{"formula": "Ti2ZrHfSi2", "sg": "Cm, #8", "xc": "r2SCAN", "ρ [g/cm³]": 6.755, "mean nearest-neighbor separation [angstrom]": 2.654, "cell parameter a [angstrom]": 9.001, "lattice constant b [angstrom]": 5.088, "lattice constant c [angstrom]": 6.372, "lattice angle β of the conventional cell [deg]": 134.7}
{"formula": "a-As37Se63", "xc": "r²SCAN+rVV10", "remark": "a learned potential made the glass", "mass density [g/cm³]": 4.37}
{"formula": "a-Si0.56Al0.35Zr0.09OxNy (N/(N+O) = 0.34)", "xc": "r²SCAN+rVV10", "remark": "a learned potential made the glass", "mass density [g/cm³]": 3.12}
{"formula": "Mn2NdGe2", "sg": "I4/mmm, #139", "xc": "r2SCAN", "ρ [g/cm³]": 6.97, "decomposition energy ΔEd (compound minus competing phases) [meV/atom]": -123, "electronic density of states at the Fermi level N(EF) [per eV per atom]": 0.45}
{"formula": "Ag2Ge2Sb2Se5S", "sg": "P2_1, #4", "xc": "r2SCAN", "ρ [g/cm³]": 5.48, "decomposition energy ΔEd (compound minus competing phases) [meV/atom]": 80, "E_coh [eV atom⁻¹]": 3.03}
{"formula": "Hg9Y2Ge4F24", "sg": "P-1, #2", "xc": "r²SCAN+D4", "ρ [g/cm³]": 7.26, "decomposition energy ΔEd (compound minus competing phases) [meV/atom]": 33, "electronic density of states at the Fermi level N(EF) [per eV per atom]": 0.05}
{"formula": "NaLi11CuAu5Sn6", "sg": "P3m1", "xc": "r²SCAN+rVV10", "ρ [g/cm³]": 7.62, "E_coh [eV atom⁻¹]": 3.09, "electronic density of states at the Fermi level N(EF) [per eV per atom]": 0.269}
{"formula": "a-ZnO-Ga2O3-ZrO2-In2O3 (23.7 mol% ZrO2, 14.8 mol% Ga2O3 and 3.6 mol% In2O3, balance ZnO)", "xc": "r²SCAN+rVV10", "remark": "a learned potential made the glass", "mass density [g/cm³]": 5.42}
{"formula": "ZnMgTe2", "sg": "I-42d, #122", "xc": "r2SCAN", "ρ [g/cm³]": 4.60, "decomposition energy ΔEd (compound minus competing phases) [meV/atom]": 14, "E_coh [eV atom⁻¹]": 2.73}
{"formula": "BaTa2Se2S2", "sg": "Pmm2", "xc": "r²SCAN+rVV10", "ρ [g/cm³]": 7.32, "decomposition energy ΔEd (compound minus competing phases) [meV/atom]": 40, "E_coh [eV atom⁻¹]": 5.82}
{"formula": "PdAu6", "sg": "R-3m", "xc": "PBEsol", "ρ [g/cm³]": 18.31, "decomposition energy ΔEd (compound minus competing phases) [meV/atom]": 30, "electronic density of states at the Fermi level N(EF) [per eV per atom]": 0.31}
{"formula": "Y3PtCd2", "sg": "P-3m1", "xc": "r2SCAN", "ρ [g/cm³]": 7.910, "mean nearest-neighbor separation [angstrom]": 3.092, "cell parameter a [angstrom]": 5.123, "lattice constant c [angstrom]": 6.341, "average of the 14 shortest interatomic distances from the Cd site [angstrom]": 3.354}
{"formula": "Ni2CoFeGe2", "sg": "P-3m1, #164", "xc": "r2SCAN", "ρ [g/cm³]": 8.80, "decomposition energy ΔEd (compound minus competing phases) [meV/atom]": 111, "E_coh [eV atom⁻¹]": 4.55, "electronic density of states at the Fermi level N(EF) [per eV per atom]": 0.45}
{"formula": "TiIn2CaO6", "sg": "R3, #146", "xc": "r2SCAN", "ρ [g/cm³]": 5.71, "decomposition energy ΔEd (compound minus competing phases) [meV/atom]": 49, "E_coh [eV atom⁻¹]": 5.46}
{"formula": "Mn2TaTi", "sg": "Fm-3m, #225", "xc": "PBEsol", "ρ [g/cm³]": 10.59, "decomposition energy ΔEd (compound minus competing phases) [meV/atom]": -16, "electronic density of states at the Fermi level N(EF) [per eV per atom]": 0.85}
{"formula": "Pt2Cu3", "sg": "R-3m", "xc": "r2SCAN", "ρ [g/cm³]": 14.55, "decomposition energy ΔEd (compound minus competing phases) [meV/atom]": 33, "E_coh [eV atom⁻¹]": 4.75, "electronic density of states at the Fermi level N(EF) [per eV per atom]": 0.36}
{"formula": "Ta2Ga9Ca8FrSi6TeO42", "sg": "C2, #5", "xc": "r²SCANh", "ρ [g/cm³]": 4.77, "decomposition energy ΔEd (compound minus competing phases) [meV/atom]": 21}
{"formula": "Na2In2Se3Te", "sg": "C2", "xc": "HSE06", "ρ [g/cm³]": 4.090, "mean nearest-neighbor separation [angstrom]": 2.690, "cell parameter a [angstrom]": 12.96, "lattice constant b [angstrom]": 6.747, "lattice constant c [angstrom]": 6.880, "lattice angle β of the conventional cell [deg]": 120.2}
{"formula": "Ca0.7Zr0.2Fe0.1 amorphous alloy", "xc": "r2SCAN", "remark": "a learned potential made the glass; the alloy has partly unmixed", "mass density [g/cm³]": 2.38}
{"formula": "Ni3PdTe8", "sg": "C2/m", "xc": "PBEsol", "ρ [g/cm³]": 8.077, "mean nearest-neighbor separation [angstrom]": 2.579, "cell parameter a [angstrom]": 10.23, "lattice constant b [angstrom]": 7.771, "lattice constant c [angstrom]": 8.458, "lattice angle β of the conventional cell [deg]": 127.1}
{"formula": "InPS3", "sg": "C2/m", "xc": "r²SCAN+D3(BJ)", "ρ [g/cm³]": 3.735, "mean nearest-neighbor separation [angstrom]": 2.358, "cell parameter a [angstrom]": 18.90, "lattice constant b [angstrom]": 3.722, "lattice constant c [angstrom]": 6.126, "lattice angle β of the conventional cell [deg]": 93.33}
{"formula": "rock-salt InN", "sg": "Fm-3m", "case": "-1.5% uniaxial strain along [110]", "experimental value": "unstrained InN (wurtzite, P63mc): density 6810 kg/m³ (300 K)", "xc": "HSE06", "ρ [g/cm³]": 8.639, "mean nearest-neighbor separation [angstrom]": 2.303, "shortest bond length from In to its first coordination sphere [angstrom]": 2.303, "maximum first-shell bond length around indium [angstrom]": 2.334, "mean strain normal to the load axis [%]": 0.376}
{"formula": "Al5Ta", "sg": "P4/nmm, #129", "xc": "rev-vdW-DF2", "ρ [g/cm³]": 5.43, "decomposition energy ΔEd (compound minus competing phases) [meV/atom]": 40, "electronic density of states at the Fermi level N(EF) [per eV per atom]": 0.29}
{"formula": "Ni5Se8", "sg": "F-43m", "xc": "r²SCAN+rVV10", "ρ [g/cm³]": 6.47, "decomposition energy ΔEd (compound minus competing phases) [meV/atom]": 19, "E_coh [eV atom⁻¹]": 3.90, "electronic density of states at the Fermi level N(EF) [per eV per atom]": 0.51}
{"formula": "AuSr4Ba", "sg": "C2/c, #15", "xc": "r2SCAN", "ρ [g/cm³]": 3.71, "spin-orbit-corrected formation energy per atom [eV atom⁻¹]": -0.290}
{"formula": "Cd3SnTe3S", "sg": "Cm", "xc": "r2SCAN", "ρ [g/cm³]": 5.845, "mean nearest-neighbor separation [angstrom]": 2.730, "cell parameter a [angstrom]": 31.90, "lattice constant b [angstrom]": 4.346, "lattice constant c [angstrom]": 7.156, "lattice angle β of the conventional cell [deg]": 93.92}
{"formula": "AlSc2K3Sb3H3", "sg": "R3, #146", "xc": "r2SCAN", "ρ [g/cm³]": 2.959, "mean nearest-neighbor separation [angstrom]": 2.279, "cell parameter a [angstrom]": 8.017, "lattice constant c [angstrom]": 18.23, "average of the 3 shortest interatomic distances from the K site [angstrom]": 2.826}
{"formula": "Al2MgTe4", "sg": "Fd-3m, #227", "xc": "r²SCAN+rVV10", "ρ [g/cm³]": 4.87, "decomposition energy ΔEd (compound minus competing phases) [meV/atom]": 78, "E_coh [eV atom⁻¹]": 3.37}
{"formula": "Co4V3NbSi4", "sg": "P-43m, #215", "xc": "r2SCAN", "ρ [g/cm³]": 6.12, "decomposition energy ΔEd (compound minus competing phases) [meV/atom]": 42, "E_coh [eV atom⁻¹]": 5.37}
{"formula": "Zn3Sr2As2O2", "sg": "I4/mmm, #139", "xc": "r2SCAN", "ρ [g/cm³]": 5.81, "decomposition energy ΔEd (compound minus competing phases) [meV/atom]": -4, "E_coh [eV atom⁻¹]": 3.65}
{"formula": "NbSr2AlO6", "sg": "P4/mmm, #123", "case": "P4/mmm atomic arrangement with 67% mixed pairs", "xc": "r2SCAN", "ρ [g/cm³]": 5.444, "mean nearest-neighbor separation [angstrom]": 2.100, "cell parameter a [angstrom]": 5.482, "lattice constant c [angstrom]": 3.970}
{"formula": "Al6As4O15", "sg": "P-1, #2", "xc": "r2SCAN", "ρ [g/cm³]": 3.61, "decomposition energy ΔEd (compound minus competing phases) [meV/atom]": 31, "E_coh [eV atom⁻¹]": 5.49}